Computed values

When Ni2W(CN)8 (No. 140) is calculated with r²SCAN shifted to the HSE06 gap, the calculated onset above band gap is 0.20 eV, the onset of direct absorption at 10 per μm is 4.14 eV, the direct absorption at 589 nm is 0.00 per μm and the efficiency of an ideal solar cell 0.5 μm thick by direct absorption is 6.5 %.
When BeSiAsP (No. 24) is calculated with r²SCAN shifted to the HSE06 gap, the calculated onset above band gap is 1.38 eV, the onset of direct absorption at 10 per μm is 3.66 eV, the direct absorption at 589 nm is 0.087 per μm and the efficiency of an ideal solar cell 0.5 μm thick by direct absorption is 4.5 %.
When Ba2SmInS5 (No. 36) is calculated with r²SCAN+rVV10 shifted to the HSE06 gap (remark: 4f levels left out), the calculated onset above band gap is 0.13 eV, the onset of direct absorption at 10 per μm is 3.77 eV, the direct absorption at 589 nm is 0.00 per μm and the efficiency of an ideal solar cell 0.5 μm thick by direct absorption is 7.9 %.
When Rb5PuO4 (No. 2) is calculated with r²SCAN+rVV10 shifted to the HSE06 gap, the calculated onset above band gap is 0.30 eV, the onset of direct absorption at 10 per μm is 0.87 eV, the direct absorption at 589 nm is 5.7 per μm and the efficiency of an ideal solar cell 0.5 μm thick by direct absorption is 1.9 %.
We ran r²SCAN shifted to the HSE06 gap on MgGaRhO4 (Imma) and found that its calculated onset above band gap is 0.87 eV, its onset of direct absorption at 10 per μm is 3.73 eV, its direct absorption at 589 nm is 0.00 per μm and its efficiency of an ideal solar cell 0.5 μm thick by direct absorption is 1.4 %.
When SnSb3As (No. 9) is calculated with r²SCAN+rVV10 shifted to the HSE06 gap, the calculated onset above band gap is 0.33 eV, the onset of direct absorption at 10 per μm is 1.28 eV, the direct absorption at 589 nm is 51 per μm and the efficiency of an ideal solar cell 0.5 μm thick by direct absorption is 13.0 %.
When Cs2PbBr3F (No. 71) is calculated with r²SCAN shifted to the HSE06 gap + SOC, the calculated onset above band gap is 0.00 eV, the onset of direct absorption at 10 per μm is 3.66 eV, the direct absorption at 589 nm is 0.00 per μm and the efficiency of an ideal solar cell 0.5 μm thick by direct absorption is 12.3 %.
When Li3Er2ScSe6 (No. 12) is calculated with r²SCAN shifted to the HSE06 gap (remark: 4f levels left out), the calculated onset above band gap is 0.90 eV, the onset of direct absorption at 10 per μm is 3.34 eV, the direct absorption at 589 nm is 0.00 per μm and the efficiency of an ideal solar cell 0.5 μm thick by direct absorption is 2.1 %.
When BiCuNiSe3 (No. 19) is calculated with r²SCAN shifted to the HSE06 gap, the calculated onset above band gap is 0.14 eV, the onset of direct absorption at 10 per μm is 1.46 eV, the direct absorption at 589 nm is 58 per μm and the efficiency of an ideal solar cell 0.5 μm thick by direct absorption is 28.2 %.
We ran r²SCAN shifted to the HSE06 gap on TlEuMo2O8 (No. 60) and found that its calculated onset above band gap is 0.16 eV, its onset of direct absorption at 10 per μm is 6.04 eV, its direct absorption at 589 nm is 0.00 per μm and its efficiency of an ideal solar cell 0.5 μm thick by direct absorption is 7.9 %.
When Zn3CrN4 (No. 31) is calculated with r²SCAN shifted to the HSE06 gap, the calculated onset above band gap is 0.49 eV, the onset of direct absorption at 10 per μm is 2.68 eV, the direct absorption at 589 nm is 0.00 per μm and the efficiency of an ideal solar cell 0.5 μm thick by direct absorption is 8.4 %.
We ran r²SCAN+rVV10 shifted to the HSE06 gap on In3AsP2 (No. 9) and found that its calculated onset above band gap is 0.05 eV, its onset of direct absorption at 10 per μm is 2.45 eV, its direct absorption at 589 nm is 6.5 per μm and its efficiency of an ideal solar cell 0.5 μm thick by direct absorption is 30.0 %.
When Li3NiMn3O8 (No. 2) is calculated with r²SCAN+U shifted to the HSE06 gap, the calculated onset above band gap is 0.81 eV, the onset of direct absorption at 10 per μm is 3.93 eV, the direct absorption at 589 nm is 0.00 per μm and the efficiency of an ideal solar cell 0.5 μm thick by direct absorption is 5.0 %.
When Sr7CaMn5Ti3O24 (No. 8) is calculated with r²SCAN+U shifted to the HSE06 gap, the calculated onset above band gap is 0.46 eV, the onset of direct absorption at 10 per μm is 2.70 eV, the direct absorption at 589 nm is 0.30 per μm and the efficiency of an ideal solar cell 0.5 μm thick by direct absorption is 14.8 %.
We ran r²SCAN+rVV10 shifted to the HSE06 gap on BaMgSbF (No. 129) and found that its calculated onset above band gap is 0.99 eV, its onset of direct absorption at 10 per μm is 3.17 eV, its direct absorption at 589 nm is 0.020 per μm and its efficiency of an ideal solar cell 0.5 μm thick by direct absorption is 7.0 %.
We ran r²SCAN+rVV10 shifted to the HSE06 gap on RbDy2Ag3Te5 (Cmcm) (remark: 4f levels left out) and found that its calculated onset above band gap is 0.50 eV, its onset of direct absorption at 10 per μm is 2.51 eV, its direct absorption at 589 nm is 1.7 per μm and its efficiency of an ideal solar cell 0.5 μm thick by direct absorption is 16.4 %.
We ran r²SCAN+rVV10 shifted to the HSE06 gap on SnTcBr6 (No. 12) and found that its calculated onset above band gap is 0.05 eV, its onset of direct absorption at 10 per μm is 1.48 eV, its direct absorption at 589 nm is 14 per μm and its efficiency of an ideal solar cell 0.5 μm thick by direct absorption is 31.9 %.
When AuSeO3 (P-1) is calculated with r²SCAN+rVV10 shifted to the HSE06 gap, the calculated onset above band gap is 0.40 eV, the onset of direct absorption at 10 per μm is 2.93 eV, the direct absorption at 589 nm is 4.8 per μm and the efficiency of an ideal solar cell 0.5 μm thick by direct absorption is 19.9 %.
We ran r²SCAN+U shifted to the HSE06 gap on Al4V2O9 (P-3c1) and found that its calculated onset above band gap is 0.26 eV, its onset of direct absorption at 10 per μm is 5.57 eV, its direct absorption at 589 nm is 0.00 per μm and its efficiency of an ideal solar cell 0.5 μm thick by direct absorption is 2.2 %.
When CuFeO3 (No. 148) is calculated with r²SCAN+U shifted to the HSE06 gap, the calculated onset above band gap is 0.09 eV, the onset of direct absorption at 10 per μm is 1.89 eV, the direct absorption at 589 nm is 27 per μm and the efficiency of an ideal solar cell 0.5 μm thick by direct absorption is 25.1 %.
We ran r²SCAN shifted to the HSE06 gap on Na3Y2PuS6 (No. 12) and found that its calculated onset above band gap is 0.51 eV, its onset of direct absorption at 10 per μm is 4.29 eV, its direct absorption at 589 nm is 0.00 per μm and its efficiency of an ideal solar cell 0.5 μm thick by direct absorption is 3.8 %.
When RbK2MoO4 (No. 42) is calculated with r²SCAN+U shifted to the HSE06 gap, the calculated onset above band gap is 0.57 eV, the onset of direct absorption at 10 per μm is 5.18 eV, the direct absorption at 589 nm is 0.00 per μm and the efficiency of an ideal solar cell 0.5 μm thick by direct absorption is 10.6 %.
When C10H18Cl3EuN2O5 (No. 2) is calculated with r²SCAN+rVV10 shifted to the HSE06 gap, the calculated onset above band gap is 0.00 eV, the onset of direct absorption at 10 per μm is 5.08 eV, the direct absorption at 589 nm is 4.1 per μm and the efficiency of an ideal solar cell 0.5 μm thick by direct absorption is 15.4 %.
We ran r²SCAN+rVV10 shifted to the HSE06 gap on KPuSe4 (No. 125) and found that its calculated onset above band gap is 0.06 eV, its direct absorption at 589 nm is 3.3 per μm and its efficiency of an ideal solar cell 0.5 μm thick by direct absorption is 25.5 %.